When orthorhombic Zr₂Ti₃VO₂ (#44) is calculated with PBEsol+DMFT, the Sommerfeld parameter γ is 16.744 mJ/(mol K²).
We ran r2SCAN+rVV10 on HgSnSe (Cmme) and found that its formation energy relative to the convex hull is 43 meV atom⁻¹, its atomization energy per atom is 2.58 eV atom⁻¹, its electronic density of states at the Fermi level N(E_F) is 0.13 per eV per atom, its unenhanced Sommerfeld coefficient γ is 0.90 mJ/(mol K²), its ρ is 8.30 g/cm³ and its E_form (SOC) is -0.266 eV atom⁻¹.
We ran r²SCAN on hexagonal Ti₁₀In₃Sb₃ (#189) and found that its formation energy relative to the convex hull is 53 meV atom⁻¹, its atomization energy per atom is 4.22 eV atom⁻¹, its electronic density of states at the Fermi level N(E_F) is 0.63 per eV per atom, its unenhanced Sommerfeld coefficient γ is 23.8 mJ/(mol K²), its ρ is 6.53 g/cm³ and its E_form (SOC) is -0.370 eV atom⁻¹.
We ran PBEsol+DMFT on orthorhombic TaVMn (#74) and found that its Sommerfeld parameter γ is 11.553 mJ/(mol K²).